Computed values

When aluminum titanium oxide (Al2Ti7O15) (C2/m) is calculated with r²SCAN (remark: the magnetic order is undecided), the total spin moment per formula unit is 3.23 μB.
When BaPtSc2O5 (P4/mbm) is calculated with r²SCAN, the total spin moment per formula unit is 0.00 μB.